DFT results

Crystal; Space group; Theory; Result
tetragonal CaCoNiSi2; I-4m2; PET-OMat-S (machine-learned potential); "cell volume 151.4 Å³; number of formula units Z 2; volume per atom 15.14 Å³"
hexagonal Li2Zr3N4; P6_3/mmc; r2SCAN meta-GGA; unit cell volume (Z = 2) 197.3 Å³
trigonal HfTiN2; P-3m1; r2SCAN meta-GGA; "volume of the unit cell 84.77 Å³; number of atoms in the cell 8"
tetragonal Ti4VFe5; P4/mmm; GGA-PBEsol; "conventional cell volume 121.9 Å³; number of atoms in the cell 10"
Sc2Zr2FeRuCo2; I4mm; BEEF-vdW; unit cell volume (16 atoms) 257.9 Å³
Zn2HfZrN4; P2/m; HSE06 hybrid DFT; "unit cell volume 89.74 Å³; number of formula units Z 1; volume per atom 11.22 Å³"
hexagonal CaPd4Ga6; P-6m2; HISS; "unit cell volume 186.9 Å³; number of atoms in the cell 11"
NiV2Te4; C2/m; HSE12; unit-cell volume (Z = 2) 289.8 Å³
rhombohedral Tl5BiGe2I12; R3; optB86b-vdW; "conventional cell volume (hexagonal axes, 60 atoms) 2488 Å³; volume per atom 41.46 Å³"
Zn4SSe3; Cm; DFT-LDA; "conventional cell volume 331.3 Å³; number of formula units Z 2"
Sm6Ni20As13; P-6; r2SCAN+rVV10; "unit-cell volume 572.9 Å³; number of atoms in the cell 39"
rhombohedral Zr2MoFe3; R-3m; r2SCAN meta-GGA; "volume of the conventional unit cell (hexagonal axes) 282.2 Å³; number of formula units Z 3"
rhombohedral Al2AsSb; R3m; PET-OMat-S+D3(BJ) (machine-learned potential); "unit cell volume (hexagonal axes) 310.5 Å³; number of formula units Z 3"
triclinic InB4PSb2As2; P1; GGA-PBEsol; unit cell volume (10 atoms) 169.2 Å³
trigonal Ti2TaCo6Ge3; P-3m1; r2SCAN meta-GGA; unit cell volume (12 atoms) 150.1 Å³
monoclinic Y6GeTe3Se2; C2/m; HSE06 hybrid DFT; unit cell volume (24 atoms) 640.3 Å³
triclinic NaReSiO6; P-1; r2SCAN meta-GGA; "volume of the unit cell 1083 Å³; number of atoms in the cell 72"
Ti2GaN MAX phase; -; PET-OMAD-S (machine-learned potential); "unit-cell volume (8 atoms) 101.2 Å³; volume per atom 12.65 Å³"
rhombohedral Ta2WB6; R-3m; r2SCAN meta-GGA; "unit-cell volume (hexagonal axes, 27 atoms) 244.3 Å³; volume per atom 9.048 Å³"
Ag2ZnPbSe4; I-4; rMS-RPBEl; cell volume (16 atoms) 443.6 Å³
tetragonal Ti8Co3Ag; P4/mmm; GGA-PBEsol; "cell volume (Z = 1) 173.4 Å³; volume per atom 14.45 Å³"
orthorhombic BeCd2HgSe4; Pmm2; DFT-LDA; volume of the unit cell (Z = 1) 195.1 Å³
triclinic Sr12PbBi5PtSc5O36; P1; r2SCANh; volume of the unit cell (Z = 1) 817.2 Å³
monoclinic Sn5Ge4Si3; Cm; r2SCAN meta-GGA; "cell volume 646.0 Å³; number of formula units Z 2"